Calculated properties

Crystal, Symmetry, Case, Functional, Remark, Result
KNaNp2Br8, P-1, -, r2SCAN+rVV10, -, nearest neighbours (Np–Br) 2.84 Å; nearest neighbours (Na–Br) 2.89 Å; nearest neighbours (K–Br) 3.15 Å
Bi8TiF6, C2/m, -, HSE, -, calculated band gap 1.17 eV
ZrPdSi, P-62m, -, r²SCAN, -, volume 16.5 Å³ per atom
CrNi6Pd, P4/mmm, -, r²SCAN, -, elastic constant (C11) 263 GPa; elastic constant (C12) 152 GPa; elastic constant (C13) 145 GPa; elastic constant (C33) 262 GPa; elastic constant (C44) 123 GPa; elastic constant (C66) 136 GPa
Gd2Si2O7, P-1, -, r²SCAN, -, shear modulus 52 GPa; Young's modulus 137 GPa
V5Se2S2, C2/m, -, r²SCAN, -, bulk modulus 59 GPa
Tl10Hg3Cl16, I4/m, "neutral Tl vacancy (V_Tl), site 16i at 0.13 0.34 0.41, Tl-rich", r2SCAN+rVV10, -, unrelaxed formation energy 3.10 eV; change of net moment 1 μB
CaLaAg2O4, P4/mmm, -, r²SCAN, -, least plasma energy over polarisations 0.29 eV; ratio of the second-greatest to the greatest of the three principal plasma energies 1; share of sunlight that a flat surface absorbs 58 %; transmittance of daylight through a film 10 nm thick 92 %; plasmonic quality −ε1/ε2 at 633 nm 0.00; reflectance at 633 nm 11 %
Hf2Se, P63/mmc, -, r²SCAN, -, nearest neighbours (Hf–Se) 2.75 Å
β-KrF2, P42/mnm, at 0.5 GPa, HSE06+BSE, -, binding energy of the lowest direct exciton 4.230 eV
LuV0.25Rh0.75O3, Pnma, random alloy, r2SCAN+U, -, mean sizes of spin moments in atomic spheres (V) 1.45 μB
Pm-3m LuMg(110) on Cmm2 V2MoO8(010), -, -, r2SCAN+rVV10, -, shortest distance across 2.03 Å; interface dipole -2.36 eV
CuAl2O4, Fd-3m, "(111) surface, ending in half a plane of Al over Cu", r²SCAN, -, surface energy 2.11 J/m²
RhAu4, I4/m, "(110) surface, 13.5 Å film", PET-OMat-S (machine-learned potential), -, surface energy 1.03 J/m²
MgCu2Zn2O5, R3m, -, GGA-PBEsol, -, lowest optical phonon at the zone centre (negative if imaginary) 52.72 cm⁻¹
amorphous silicon lithium oxide (Li/(Si+Li) = 0.1), -, -, r2SCAN+rVV10, a learned potential made the glass, electronic dielectric constant 2.20; static dielectric constant 4.56
CuRe2(NH3)4O8, P-1, -, r2SCAN+U+rVV10, -, "sizes of spin moments (with spin-orbit coupling, Cu) 0.67 μB; net spin moment (with spin-orbit coupling) 1.00 μB per formula unit"
Th8In, I4/mmm, -, r²SCAN, -, states at the Fermi level 1.33 per eV per atom
SrZn2Cl6, C2/c, -, r2SCAN+rVV10, -, volume 25.6 Å³ per atom
Mg3HgO4, Cmmm, at 300 K, r²SCAN, -, lattice thermal conductivity 3.5 W/(m K); isotopically pure lattice thermal conductivity 3.5 W/(m K); lattice thermal conductivity in 100 nm grains 3.1 W/(m K); lattice thermal diffusivity 1.1 mm²/s; isochoric heat capacity 3.16 MJ/(m³ K); heat capacity weighted anharmonic linewidth percent of frequency 5.5
CuV4Se8, F-43m, -, r²SCAN, -, nearest neighbours (Cu–Se) 2.37 Å; nearest neighbours (V–Se) 2.45 Å
TiCr3Ge2C2, P3m1, -, r²SCAN, -, states at the Fermi level per eV per atom of its element (Ti 3d) 0.59; states at the Fermi level per eV per atom of its element (Cr 3d) 0.85; states at the Fermi level per eV per atom of its element (Ge 4s) 0.025; states at the Fermi level per eV per atom of its element (Ge 4p) 0.29; states at the Fermi level per eV per atom of its element (C 2p) 0.067
ZnGa2S4, P-42m, "Ga vacancy (V_Ga), in the growth that favours it most", r2SCAN with HSE06 band edges, further charges may be stable, formation energy with Fermi level in mid gap 2.23 eV
Immm Ti3B4(001) on Fm-3m InTe(100), -, -, r2SCAN+rVV10, -, work of separation 2.18 J/m²; shortest distance across 2.88 Å; contact potential -0.45 eV
AuCu, I41/amd, "(110) surface, 12.0 Å film", PET-OMAD-S (machine-learned potential), -, surface energy 1.46 J/m²
Tb2SiCl2, P-3m1, "interstitial H (H_i), in the growth that favours it most", r2SCAN+rVV10 with HSE06 band edges, -, formation energy with Fermi level at valence band top (charge +1) 0.89 eV; formation energy with Fermi level at valence band top (charge 0) 1.07 eV; formation energy with Fermi level at valence band top (charge -1) 1.79 eV
ThHf2N4, Pnma, temperature: 300, "Boltzmann equation in PET-MAD, on a structure that the potential relaxed and DFT didn't", -, share of the lattice thermal conductivity that is tunnelling between modes at 300 K by the Boltzmann equation in a learned potential 7.08 %; share of the heat-carrying phonons' scattering that is by four-phonon collisions at 300 K by the Boltzmann equation in a learned potential 4.6 %; free path beyond which half of the heat is carried at 300 K by the Boltzmann equation in a learned potential 20.2 nm; lattice thermal conductivity along a at 300 K by the Boltzmann equation in a learned potential 4.87 W/(m K); lattice thermal conductivity along b at 300 K by the Boltzmann equation in a learned potential 10.35 W/(m K); lattice thermal conductivity along c at 300 K by the Boltzmann equation in a learned potential 4.66 W/(m K)
Ge–Al0.3125Ga0.6875As heterointerface on GaAs(110), -, -, HSE06 + SOC, this method failed a lab check: barrier for electrons, electron barrier from the first layer into the second 0.217 eV
RbGe3TaO9, P-6c2, -, r2SCAN + SOC, -, r2SCAN gap with the coupling 4.35 eV
Hf2Mn2In, Cmmm, -, r²SCAN, -, resistivity times mean free path along worst axis 53.3 ×10⁻¹⁶ Ω m²
Ti3Mo2In, P4/mmm, -, r²SCAN, -, reflectance (450 nm) 52 %; reflectance (550 nm) 52 %; reflectance (633 nm) 55 %; reflectance (650 nm) 55 %
SnSi4C2Ge3, Imm2, -, GGA-PBEsol, -, formation energy 0.27 eV per atom